DFT results

r2SCAN gives AlMg$_3$Pt$_3$ (space group Cmmm) an interband ε2 (0.5 eV) of 71, an interband ε2 (0.75 eV) of 44, an interband ε2 (1 eV) of 26, an interband ε2 (1.25 eV) of 22, an interband ε2 (1.5 eV) of 16 and an interband ε2 (2 eV) of 9.3.
r2SCAN gives AgGa$_6$Zn (space group C2/m) an interband ε2 (0.5 eV) of 178, an interband ε2 (0.75 eV) of 100, an interband ε2 (1 eV) of 77, an interband ε2 (1.25 eV) of 64, an interband ε2 (1.5 eV) of 50 and an interband ε2 (2 eV) of 31.
r2SCAN predicts that MgPd$_5$Zr$_4$ (space group P4/mmm) has an interband ε2 (0.5 eV) of 97, an interband ε2 (0.75 eV) of 41, an interband ε2 (1 eV) of 27, an interband ε2 (1.25 eV) of 22, an interband ε2 (1.5 eV) of 15 and an interband ε2 (2 eV) of 7.8.
r2SCAN gives Cu$_3$InSr$_4$ (space group Pmm2) an interband ε2 (3 eV) of 4.7 and an interband ε2 (5 eV) of 2.7.
r2SCAN predicts that Ca$_2$P$_2$Pt (space group C2/m) has an interband ε2 (0.5 eV) of 3.8, an interband ε2 (0.75 eV) of 5.3, an interband ε2 (1 eV) of 10, an interband ε2 (1.25 eV) of 9.1, an interband ε2 (1.5 eV) of 11 and an interband ε2 (2 eV) of 10.
r2SCAN predicts that Ba2Au4Zn3Bi (space group P-4m2) has an interband ε2 (3 eV) of 5.9 and an interband ε2 (5 eV) of 6.1.
r2SCAN gives Ga$_2$PdZr (space group Pnma) an interband ε2 (3 eV) of 18 and an interband ε2 (5 eV) of 11.
r2SCAN gives Ag$_3$Ga$_8$Ho$_3$ (space group Immm) an interband ε2 (0.5 eV) of 51, an interband ε2 (0.75 eV) of 39, an interband ε2 (1 eV) of 37, an interband ε2 (1.25 eV) of 36, an interband ε2 (1.5 eV) of 34 and an interband ε2 (2 eV) of 33.
r2SCAN predicts that FeCo4 (space group C2/m) has an interband ε2 (0.5 eV) of 59, an interband ε2 (0.75 eV) of 24, an interband ε2 (1 eV) of 15, an interband ε2 (1.25 eV) of 9.7, an interband ε2 (1.5 eV) of 9.3 and an interband ε2 (2 eV) of 14.
r2SCAN+rVV10 predicts that GaSeSn (space group R$\bar{3}$m) has an interband ε2 (0.5 eV) of 8.9, an interband ε2 (0.75 eV) of 8.7, an interband ε2 (1 eV) of 4.5, an interband ε2 (1.25 eV) of 2.3, an interband ε2 (1.5 eV) of 2.6 and an interband ε2 (2 eV) of 5.4.
r2SCAN+rVV10 gives BiLa$_4$STe$_2$ (space group P2/m) an interband ε2 (3 eV) of 7.1 and an interband ε2 (5 eV) of 8.1.
r2SCAN predicts that AuNbPd$_{14}$ (space group P4/mmm) has an interband ε2 (0.5 eV) of 113, an interband ε2 (0.75 eV) of 86, an interband ε2 (1 eV) of 62, an interband ε2 (1.25 eV) of 47, an interband ε2 (1.5 eV) of 35 and an interband ε2 (2 eV) of 24.
r2SCAN predicts that As$_3$AuCa$_2$Cu$_4$ (space group P$\bar{4}$m2) has an interband ε2 (3 eV) of 12 and an interband ε2 (5 eV) of 6.8.
r2SCAN gives CuGeY (space group P6$_3$/mmc) an interband ε2 (3 eV) of 8.6 and an interband ε2 (5 eV) of 9.6.
r2SCAN gives A15 AuTa$_3$ (space group Pm$\bar{3}$n) an interband ε2 (0.5 eV) of 74, an interband ε2 (0.75 eV) of 61, an interband ε2 (1 eV) of 60, an interband ε2 (1.25 eV) of 43, an interband ε2 (1.5 eV) of 33 and an interband ε2 (2 eV) of 30.
r2SCAN gives BPdPt (space group Pmn2$_1$) an interband ε2 (3 eV) of 11 and an interband ε2 (5 eV) of 11.